First-principles data

## La2Ir4GaGe3 (space group P-4m2)
r2SCAN meta-GGA results
states at the Fermi level per eV per atom of its element (Ge 4p): 0.41

## Sc₂ZrZn (space group P4mm)
r2SCAN meta-GGA results
states at the Fermi level per eV per atom of its element (Sc 3d): 0.87
states at the Fermi level per eV per atom of its element (Zr 4d): 0.97
states at the Fermi level per eV per atom of its element (Zn 3d): 0.012

## Pd₂AuSb (space group Fm-3m)
r2SCAN meta-GGA results
states at the Fermi level per eV per atom of its element (Pd 4d): 0.23
states at the Fermi level per eV per atom of its element (Au 5d): 0.086
states at the Fermi level per eV per atom of its element (Sb 5s): 0.044
states at the Fermi level per eV per atom of its element (Sb 5p): 0.43

## Pd₃Ag₄Au₄ (space group Amm2)
r2SCAN meta-GGA results
states at the Fermi level per eV per atom of its element (Pd 4d): 0.32
states at the Fermi level per eV per atom of its element (Ag 4d): 0.046
states at the Fermi level per eV per atom of its element (Au 5d): 0.073

## Pd₈PtAl₂ (space group C2/m)
r2SCAN meta-GGA results
states at the Fermi level per eV per atom of its element (Pd 4d): 0.79
states at the Fermi level per eV per atom of its element (Pt 5d): 1.19
states at the Fermi level per eV per atom of its element (Al 3p): 0.14

## CaIr₂ (space group P6₃/mmc)
r2SCAN meta-GGA results
states at the Fermi level per eV per atom of its element (Ca 3d): 0.13
states at the Fermi level per eV per atom of its element (Ir 5d): 0.88

## Zr₅Mn₄Ir (space group P4/mmm)
r2SCAN meta-GGA results
states at the Fermi level per eV per atom of its element (Zr 4d): 1.01
states at the Fermi level per eV per atom of its element (Mn 3d): 0.45
states at the Fermi level per eV per atom of its element (Ir 5d): 0.24

## VMoPt2 (space group P4/mmm)
r2SCAN meta-GGA results
states at the Fermi level per eV per atom of its element (V 3d): 1.03
states at the Fermi level per eV per atom of its element (Mo 4d): 0.93
states at the Fermi level per eV per atom of its element (Pt 5d): 0.25